r²SCAN shifted to the HSE06 gap gives K4Sc3GaO8 in R-3m, No. 166 a refractive index n (λ → ∞) of 1.86, an ε∞ of 3.45, a RI at 589 nm of 1.89, a long-wavelength refractive-index anisotropy of 0.083, a refractive-index anisotropy at 589 nm of 0.091 and an Abbe value of 40. r²SCAN shifted to the HSE06 gap predicts that InZrTaO6 in P-31c, No. 163 has a refractive index n (λ → ∞) of 2.08, an ε∞ of 4.33, a RI at 589 nm of 2.13, a long-wavelength refractive-index anisotropy of 0.142, a refractive-index anisotropy at 589 nm of 0.151 and an Abbe value of 33. r²SCAN shifted to the HSE06 gap predicts that PbCuVO4(OH) in Pnma, No. 62 has a refractive index n (λ → ∞) of 2.12, an ε∞ of 4.48, a RI at 589 nm of 2.18, a long-wavelength refractive-index anisotropy of 0.083, a refractive-index anisotropy at 589 nm of 0.087 and an Abbe value of 24. r²SCAN+rVV10 shifted to the HSE06 gap gives KNbOBr4 in C2, No. 5 a refractive index n (λ → ∞) of 2.11, an ε∞ of 4.46, a RI at 589 nm of 2.28, a long-wavelength refractive-index anisotropy of 0.230, a refractive-index anisotropy at 589 nm of 0.375 and an Abbe value of 6.5. r²SCAN shifted to the HSE06 gap predicts that β-PbF2 has a refractive index n (λ → ∞) of 1.80, an ε∞ of 3.25, a RI at 589 nm of 1.84, an Abbe value of 35, a threshold energy for direct absorption of 1 per micrometer of 5.86 eV and a calculated onset–gap separation (E_onset − E_gap) of 0.13 eV. Experimentally, PbF2 (Fm-3m) has a refractive index of 1.767 (CaF2 type, at 589 nm) and an electronic permittivity of 2.9 (fluorite, approximate value). r²SCAN+U+rVV10 shifted to the HSE06 gap predicts that Cs2LiTiCl6 in Immm has a refractive index n (λ → ∞) of 1.79, an ε∞ of 3.20, a RI at 589 nm of 1.82, a threshold energy for direct absorption of 1 per micrometer of 2.89 eV, a calculated onset–gap separation (E_onset − E_gap) of 0.33 eV and a threshold energy for direct absorption of 10 per micrometer of 4.63 eV. r²SCAN+rVV10 shifted to the HSE06 gap gives C13H9CuN3O3S2 in P-1, No. 2 a refractive index n (λ → ∞) of 1.89, an ε∞ of 3.57, a RI at 589 nm of 1.98, a long-wavelength refractive-index anisotropy of 0.390, a refractive-index anisotropy at 589 nm of 0.451 and a threshold energy for direct absorption of 1 per micrometer of 2.68 eV. r²SCAN+rVV10 shifted to the HSE06 gap gives ZnTe in P63mc a refractive index n (λ → ∞) of 2.72, an ε∞ of 7.41, a RI at 589 nm of 2.99, a long-wavelength refractive-index anisotropy of 0.005, a refractive-index anisotropy at 589 nm of 0.001 and a threshold energy for direct absorption of 1 per micrometer of 2.37 eV. As measured, ZnTe (F-43m) has a refractive index of 2.7 (n_infinity, electronic long-wavelength limit). As measured, ZnTe (cubic, F-43m) has an electronic permittivity of 7.3 (300 K). r²SCAN+rVV10 shifted to the HSE06 gap predicts that C22H22O4 in P-1, No. 2 has a refractive index n (λ → ∞) of 1.80, an ε∞ of 3.23, a RI at 589 nm of 1.87, a long-wavelength refractive-index anisotropy of 0.493, a refractive-index anisotropy at 589 nm of 0.606 and an Abbe value of 12. r²SCAN+rVV10 shifted to the HSE06 gap predicts that Li3YU2Te6 in C2/m, No. 12 has a refractive index n (λ → ∞) of 3.04, an ε∞ of 9.24, a RI at 589 nm of 2.55, a long-wavelength refractive-index anisotropy of 0.564, a refractive-index anisotropy at 589 nm of 0.548 and a threshold energy for direct absorption of 1 per micrometer of 1.00 eV. r²SCAN+rVV10 shifted to the HSE06 gap gives C18H10S2 in P21/c, No. 14 a refractive index n (λ → ∞) of 2.07, an ε∞ of 4.28, a RI at 589 nm of 2.21, a long-wavelength refractive-index anisotropy of 0.701, a refractive-index anisotropy at 589 nm of 0.882 and an Abbe value of 8.9. r²SCAN+rVV10 shifted to the HSE06 gap gives Fr2NiVS4 in Fddd, No. 70 a refractive index n (λ → ∞) of 2.24, an ε∞ of 5.02, a RI at 589 nm of 2.35, a long-wavelength refractive-index anisotropy of 0.407, a refractive-index anisotropy at 589 nm of 0.468 and a threshold energy for direct absorption of 1 per micrometer of 1.96 eV. r²SCAN+rVV10 shifted to the HSE06 gap predicts that RbNbOBr2Cl2 in C2, No. 5 has a refractive index n (λ → ∞) of 2.01, an ε∞ of 4.04, a RI at 589 nm of 2.11, a long-wavelength refractive-index anisotropy of 0.202, a refractive-index anisotropy at 589 nm of 0.281 and an Abbe value of 12. r²SCAN+U shifted to the HSE06 gap predicts that MgMnV2O6 in Cm, No. 8 has a refractive index n (λ → ∞) of 1.88, an ε∞ of 3.53, a RI at 589 nm of 1.94, a long-wavelength refractive-index anisotropy of 0.242, a refractive-index anisotropy at 589 nm of 0.272 and an Abbe value of 21. r²SCAN+rVV10 shifted to the HSE06 gap predicts that RbTl2SeF in P21/m, No. 11 has a refractive index n (λ → ∞) of 2.71, an ε∞ of 7.33, a RI at 589 nm of 3.37, a long-wavelength refractive-index anisotropy of 0.537, a refractive-index anisotropy at 589 nm of 1.025 and a threshold energy for direct absorption of 1 per micrometer of 1.56 eV. r²SCAN+rVV10 shifted to the HSE06 gap predicts that Ag2CuVTe4 in P-42m, No. 111 has a refractive index n (λ → ∞) of 3.18, an ε∞ of 10.1, a RI at 589 nm of 3.36, a long-wavelength refractive-index anisotropy of 0.172, a refractive-index anisotropy at 589 nm of 0.902 and a threshold energy for direct absorption of 1 per micrometer of 1.54 eV.